Calculated properties

When rock-salt NbC (Fm-3m, No. 225) is calculated with LDA, the unit cell volume (Z = 4) is 86.00 Å³.
We ran r2SCAN+D3(BJ) on Ne (P63/mmc, No. 194) (remark: doubtful) and found that its unit cell volume is 31.83 Å³ and its number of atoms in the cell is 2.
When TaWMo2Se8 (Pmm2, No. 25) is calculated with PBE+D3(BJ), the unit cell volume (Z = 1) is 241.0 Å³ and the volume per atom is 20.08 Å³.
When TaSeCl (F-43m, No. 216) is calculated with vdW-DF-cx, the unit cell volume is 1033 Å³, the number of atoms in the cell is 48 and the volume per atom is 21.52 Å³.
When TlMnSbS3 (P21/m, No. 11) is calculated with r2SCAN+rVV10, the unit cell volume (12 atoms) is 317.6 Å³.
We ran HSE06 on CuAlSiSe4 (I-4, No. 82) and found that its unit cell volume (14 atoms) is 329.7 Å³.
When Ta2W3CN4 (P3m1, No. 156) is calculated with PET-OMat-S (machine-learned potential), the unit cell volume is 106.8 Å³ and the number of atoms in the cell is 10.
When AlSI (Pmn21, No. 31) is calculated with rVV10, the unit cell volume is 178.0 Å³ and the number of formula units Z is 2.
We ran PBEsol on L12 CuPd3 and found that its unit cell volume is 55.54 Å³ and its number of formula units Z is 1.
When TiTaO4 (I-4m2, No. 119) is calculated with r2SCAN, the unit cell volume is 150.6 Å³ and the number of formula units Z is 2.
When AgH (P63mc, No. 186) is calculated with MACE-MPA-0 (machine-learned potential), the unit cell volume is 45.87 Å³ and the number of atoms in the cell is 4.
We ran r2SCAN on Hf3Ru3BP2 (P-62m) and found that its unit cell volume is 128.5 Å³ and its number of atoms in the cell is 9.
We ran r2SCAN on CdGa2HfO6 (P-3m1, No. 164) and found that its unit cell volume is 117.5 Å³, its number of atoms in the cell is 10 and its volume per atom is 11.75 Å³.
We ran OFR2 on Hf3NbCN3 (Pm-3m, No. 221) and found that its unit cell volume (8 atoms) is 91.42 Å³.
When Ag2S (Pn-3m) is calculated with PBEsol, the unit cell volume (Z = 2) is 151.1 Å³.
When Mn3HgTe4 (P1, No. 1) is calculated with r2SCAN, the unit cell volume (8 atoms) is 259.2 Å³.
When AgMg2GaO4 (I-42m, No. 121) is calculated with PBEsol, the unit cell volume is 201.7 Å³ and the number of atoms in the cell is 16.
We ran PBEsol on InGaAlN3 (P21, No. 4) and found that its unit cell volume (Z = 2) is 146.7 Å³.
We ran r2SCAN+rVV10 on Tl2Au2ThTe4 (I-42d) and found that its unit cell volume (Z = 4) is 1056 Å³.
We ran r2SCAN+rVV10 on Ag3TaS4 (P-43m, No. 215) and found that its unit cell volume (Z = 1) is 217.7 Å³.
When Pb2HfZrO6 (P4/mmm, No. 123) is calculated with MACE-MPA-0 (machine-learned potential), the unit cell volume is 146.4 Å³ and the number of atoms in the cell is 10.
When CdZn3Ga4Sb4Te4 (Cm) is calculated with r2SCAN+rVV10, the unit cell volume is 929.9 Å³ and the number of formula units Z is 2.
We ran PBEsol on Zn3PbSe4 (Pm-3m, No. 221) and found that its unit cell volume (Z = 1) is 168.1 Å³ and its volume per atom is 21.01 Å³.
When TaCo2In (Fm-3m) is calculated with HSE06, the unit cell volume is 235.7 Å³, the number of atoms in the cell is 16 and the volume per atom is 14.73 Å³.